First-principles data

| Compound | Space group | Case | Theory | Remark | Result |
|---|---|---|---|---|---|
| sodium strontium plutonium telluride (NaSr₂PuTe₄) | P2/m | - | r2SCAN+rVV10 | - | E_hull 34 meV atom⁻¹; cohesive energy E_c 4.01 eV atom⁻¹; ρ_calc 5.73 g cm⁻³; formation energy with SOC -1.652 eV atom⁻¹ |
| Ag₂BaGeSe₂S₂ | C2 | - | r2SCAN+rVV10 | - | E_form -0.88 eV atom⁻¹ |
| CoB₂O₄ | C2/c | evaluated at temperature T = 600 K | r2SCAN+U | - | cubic-to-harmonic force ratio in percent at classical thermal displacements 16; percentage contribution of four-phonon processes to the scattering of heat-carrying phonons 12; percentage contribution of tunneling to thermal conductivity 11 |
| intermetallic NiPt₂Zn | P4/mmm | keeping the NiCu₂Zn lattice | vdW-DF-C09 | - | magnetic moment per atom 0.00 μ_B/atom |
| cesium tantalum nickel sulfide (Cs₂TaNiS₄) | Fddd | - | r2SCAN+rVV10 | - | magnetic moment per atom 0.00 μ_B/atom |
| Pnma GdGaO3(100) on Pca21 ZrO2(110) | - | - | r2SCAN+rVV10 | - | interfacial work of separation 2.46 J m-2; minimum atom–atom distance between film and substrate 2.02 Å; interfacial dipole 0.97 eV |
| intermetallic ScCu₂Sn₂ | I4/mmm | - | r²SCAN | - | shortest Cu–Sn bond length 2.56 Å; shortest Sc–Sn bond length 3.19 Å |
| intermetallic Ni₄AgIn | F-43m | - | r²SCAN | - | average Bader charge of Ni -0.16 e; average Bader charge of Ag -0.04 e; average Bader charge of In 0.70 e |
| InY₂O₄Br | Cmcm | - | r2SCAN shifted to the HSE06 gap | - | long-wavelength refractive index 1.94; optical dielectric constant 3.75; index of refraction n for 589 nm light 1.97; long-wavelength birefringence 0.010; birefringence at 589 nm 0.011; Abbe's number 37 |
| Ag2PuCl6 | P42/mnm | - | r2SCAN+U | - | occupied Cl 3p band center relative to the valence band maximum -2.69 eV |
| intermetallic MoCrFe | R-3m | - | r²SCAN | - | NN Fe–Fe separation 2.33 Å; NN Cr–Cr separation 2.38 Å; shortest Cr–Fe bond length 2.38 Å; shortest Mo–Fe bond length 2.78 Å; shortest Mo–Cr bond length 2.79 Å |
| thorium iridium chloride (Th₆IrCl₁₅) | Im-3m | - | r2SCAN+rVV10 | - | ⟨V_Bader⟩(Th) 22.0 Å^3; ⟨V_Bader⟩(Ir) 32.5 Å^3; ⟨V_Bader⟩(Cl) 35.1 Å^3 |
| Cs2Pd3Se4 | Fmmm | holes | r2SCAN + spin-orbit coupling | The undoped crystal's own electrons and holes change the coefficient by 10 μV/K or more up to 10¹⁸ per cm³ at 900 K, and the second set's often at heavier doping and lower temperature too. Those values hang on the gap, and on giving electrons and holes the same relaxation time. r2SCAN usually makes a gap too narrow. HSE06 gives these bands a gap of 1.80 eV | S (600 K, doping 1e+18 cm⁻³) 719 uV/K; S (600 K, doping 1e+19 cm⁻³) 520 uV/K; S (600 K, doping 1e+20 cm⁻³) 322 uV/K; S (600 K, doping 1e+21 cm⁻³) 124 uV/K |
| barium titanium oxide (BaTi₅O₁₁) | P2₁/c | Baᵢ center | r2SCAN with HSE06 band edges | - | unpaired electron count at charge +2 0.00; unpaired electron count at charge +1 1 |
| corundum-type In2O3 | R-3c | +1.5% biaxial strain in the (11-20) plane | GGA-PBEsol | doubtful | static k value 13.7 |
| thallium mercury iridium fluoride (TlHgIrF₆) | P-31c | - | r²SCAN | - | calculated minimum direct band gap with spin-orbit coupling 1.10 eV |
| lithium molybdenum oxide (Li₄MoO₅) | P-1 | - | r²SCAN | - | highest polar LO phonon frequency 861 1/cm |
| intermetallic CoAl₁₂(001) surface | Im-3 | 3.7 Å thin film | EAM (force field) | - | surface energy per unit area 1.33 J m-2 |
| Mn₂BaSi₂O₇ | C2/c | - | r2SCAN+U and HSE06 | - | highest polar LO phonon frequency 1030 1/cm |
| Li3GaN2 | Ia-3 | -2% biaxial strain in the (110) plane | r²SCAN | - | directionally averaged hole effective mass (harmonic mean) 0.746 m_e; energy difference ΔE with respect to the unstrained lattice 6.242 meV atom⁻¹; avg. in-plane stress (+ = tension) -5.704 GPa |
| orthorhombic inverse perovskite Sr₃SiO | - | - | r2SCAN+rVV10 | - | rms vibrational amplitude of strontium along a single axis at T = 0 K 0.046 Å; rms vibrational amplitude of silicon along a single axis at T = 0 K 0.060 Å; rms vibrational amplitude of oxygen along a single axis at T = 0 K 0.061 Å |
| La4PdPt | P4/mcc | - | r²SCAN | - | elastic stiffness constant C11 78.7 GPa; elastic stiffness constant C12 55.2 GPa; elastic stiffness constant C13 36.6 GPa; elastic stiffness constant C33 59.6 GPa; elastic stiffness constant C44 8.8 GPa; elastic stiffness constant C66 13.3 GPa |
| neodymium vanadium germanide (NdVGe₃) | P6₃/mmc | - | PBEsol+DMFT at 600 K with a fixed double counting, paramagnetic | 4f levels left out; 4f moments left out | DMFT gap in the paramagnetic phase 0.0 eV; DMFT quasiparticle mass enhancement m*/m_b 1.42; DMFT Sommerfeld coefficient per mole of formula units 9.0 mJ/(mol K²); instantaneous local moment (DFT+DMFT) 1.993 μB; DMFT local moment m_loc on long timescales 0.57 μB |
| intermetallic SrAuIn₂ | P2₁/m | - | r²SCAN | - | real dielectric function ε_1(633 nm) -3.0; imaginary permittivity ε″ at 633 nm 25 |